Crystal	Space group	Case	Method	Volume per atom [Å³ per atom]
ZnHgS2	Pmn21	-0.75% biaxial strain in the (001) plane	PBEsol	23.1
Ga4AgMg5	#123	-	r2SCAN	18.5
Cu2SiO4	#122	-	HSE03	11.3
Pd2SmLiP2	#164	+1.2% axial strain in the [1-100] direction	CHGNet 0.3.0 (machine-learned potential)	16.8